First-principles data

Lu7BiMo4O24 in P2, temperature: 300; Boltzmann equation in PET-MAD, on a structure that the potential relaxed and DFT didn't; isotropic average of the lattice thermal conductivity κ<sub>l</sub> at 300 K from MLP-based BTE calculations: 1.63 W m⁻¹ K⁻¹; average isotopically pure lattice thermal conductivity at 300 K (BTE, machine-learning potential): 1.63 W m⁻¹ K⁻¹; mean relative phonon linewidth at 300 K (BTE, machine-learning potential): 3.67 %; coherence fraction κ<sub>C</sub>/κ<sub>L</sub> at 300 K (MLIP, BTE): 34.54 %; 4-phonon scattering normalised by total scattering for heat-transporting modes at 300 K (phonon Boltzmann equation, MLFF): 10.6 %; phonon mean free path at 50% cumulative lattice thermal conductivity at 300 K (BTE, machine-learning potential): 11.1 nm
Sc2S3 in Fddd, temperature: 300; Boltzmann equation in PET-MAD, on a structure that the potential relaxed and DFT didn't; isotropic average of the lattice thermal conductivity κ<sub>l</sub> at 300 K from MLP-based BTE calculations: 5.51 W m⁻¹ K⁻¹; highest principal lattice thermal conductivity at 300 K from the Peierls–Boltzmann equation with a machine-learned force field: 5.86 W m⁻¹ K⁻¹; LTC in the most thermally resistive direction at 300 K from the phonon Boltzmann equation with MLIP force constants: 4.93 W m⁻¹ K⁻¹; ratio of largest to smallest principal lattice thermal conductivity at 300 K from the phonon Boltzmann equation with a machine-learnt potential: 1.19; average isotopically pure lattice thermal conductivity at 300 K (BTE, machine-learning potential): 5.53 W m⁻¹ K⁻¹; mean relative phonon linewidth at 300 K (BTE, machine-learning potential): 1.10 %